First-principles data

Within r2SCAN+U (U by linear response), I2 Mn1 Ni1 (P3m1, no. 156) (element: Mn) is found to have a r2SCAN+U band gap (on-site term only, from r2SCAN linear response) of 1.26 eV.